DFT results

P63/mmc Ru(10-10) on I4/mmm Ba4As2O(001), fit 3 / r2SCAN+rVV10 (remark: this method failed a lab check: work of separation) / work of separation: 1.60 J/m²